Computed values

| Crystal | Symmetry | Method | Result |
|---|---|---|---|
| NbTiBi3O9 | P21 | DFT-r2SCAN | Vzz at the Ti nucleus 2.79 ×10²¹ V/m²; quadrupole asymmetry parameter for titanium 0.51; Ti quadrupolar coupling constant CQ (absolute value) 16.6 MHz; highest Ti NQR frequency 3.47 MHz; Vzz at the Nb nucleus 4.96 ×10²¹ V/m²; quadrupole asymmetry parameter for niobium 0.39 |
| Na2Pb2MgO6 | C2/m | DFT-r2SCAN | Vzz at the Mg nucleus -1.63 ×10²¹ V/m²; quadrupole asymmetry parameter for magnesium 0.55; Mg quadrupolar coupling constant CQ (absolute value) 7.85 MHz; highest Mg NQR frequency 2.24 MHz |
| Sc2Se2O10Te | P21/c | DFT-r2SCAN | Vzz at the Te nucleus -48.7 ×10²¹ V/m²; quadrupole asymmetry parameter for tellurium 0.23 |
| IrRuLaGe2 | I-4m2 | DFT-r2SCAN | Vzz at the La nucleus -12.2 ×10²¹ V/m²; quadrupole asymmetry parameter for lanthanum 0.00; La quadrupolar coupling constant CQ (absolute value) 61.0 MHz; highest La NQR frequency 13.1 MHz; quadrupole asymmetry parameter for ruthenium 0.00 |